Calculated properties

| compound | space group | functional | lowest direct quasiparticle bandgap at the QSGW level [eV] |
|---|---|---|---|
| AlOBr | Pmmn, #59 | QSGW | 8.09 |